PET-OMat-S (machine-learned potential) gives tetragonal NbCuRhAl (space group P4mm) a single-crystal elastic constant C44 of 113.8 GPa, a polycrystalline Poisson's ratio ν (Hill average) of 0.293, a longitudinal sound velocity vl (polycrystalline) of 5.765 km s⁻¹, a vt (polycrystal) of 3.116 km s⁻¹ and a θD from the mean sound velocity of 425.0 K.

PBE+D3(BJ) gives trigonal TiAsCl (space group P3m1) (remark: doubtful) a static dielectric constant κ of 45.4.